DFT results

Formula, Symmetry, Theory, Remark, Result, experiment
NiWB2, Pm, r2SCAN meta-GGA, -, crystal density 11.81 g cm⁻³; mean nearest-neighbour distance 2.031 Å; mean W–neighbor distance (7 nearest neighbors) 2.277 Å; mean Ni–neighbor distance (7 nearest neighbors) 2.246 Å, -
palladium tin oxide (Pd₃SnO₈), "P2/m, No. 10", r2SCAN meta-GGA, -, crystal density 6.18 g cm⁻³; decomposition energy (negative if stable) 37 meV atom⁻¹; energy of cohesion 3.96 eV/atom, -
Li5AgIn4Al2Te12, I-4, r2SCAN meta-GGA, -, crystal density 4.67 g cm⁻³; decomposition energy (negative if stable) 1 meV atom⁻¹; energy of cohesion 3.02 eV/atom, -
C₄H₅N₂SCl, "Cmcm, No. 63", r2SCAN+rVV10, elastically unstable, crystal density 1.51 g cm⁻³, -
NiRh₃Pt₁₂ intermetallic, "P4/mmm, No. 123", r2SCAN meta-GGA, -, crystal density 19 g cm⁻³, -
Fe₄₁Co₃₆B₂₃ glass, -, r2SCAN meta-GGA, a learned potential made the glass, mass per unit volume 7.732 g cm⁻³; average coordination number 12.195; average bond length d_avg 2.428 Å; formation energy E_f -0.004 eV/atom, -
Fe₃Co intermetallic, "P2/m, No. 10", r2SCAN meta-GGA, -, crystal density 8.20 g cm⁻³, -
Cu₃Ga intermetallic, "Pm3̄m, No. 221", r2SCAN meta-GGA, -, crystal density 8.91 g cm⁻³; decomposition energy (negative if stable) 10 meV atom⁻¹; energy of cohesion 3.73 eV/atom; density of states at the Fermi level 0.28 per eV per atom, -
chalcopyrite ZnSnP₂, -, r2SCAN meta-GGA, -, crystal density 4.52 g cm⁻³; decomposition energy (negative if stable) -26 meV atom⁻¹; energy of cohesion 3.14 eV/atom, "density 4.53 g/cm³ (chalcopyrite, from lattice constants)"
wurtzite-stannite Cu₂ZnGeS₄, -, r2SCAN meta-GGA, -, crystal density 4.41 g cm⁻³; decomposition energy (negative if stable) 6 meV atom⁻¹; energy of cohesion 3.68 eV/atom, "density 4.35 g/cm³ (orthorhombic wurtz-stannite, calculated from X-ray cell)"
ZnAl₂SiN₄, "P2₁, No. 4", r2SCAN meta-GGA, -, crystal density 4.08 g cm⁻³; decomposition energy (negative if stable) 18 meV atom⁻¹; energy of cohesion 5.35 eV/atom, -
amorphous Si13Te87, -, r2SCAN+rVV10, a learned potential made the glass, mass per unit volume 5.252 g cm⁻³; tensile modulus 19.210 GPa; average coordination number 2.397; average bond length d_avg 2.711 Å; formation energy E_f 0.083 eV/atom, -